Computed values

[r²SCAN] Sr2Ta5O9 (P4/mmm, tetragonal): unit cell volume = 206.1 Å³, number of atoms in the cell = 16, volume per atom = 12.88 Å³
[r²SCAN] NiPtSi2 (Pmn21, orthorhombic): volume of the conventional unit cell (8 atoms) = 108.7 Å³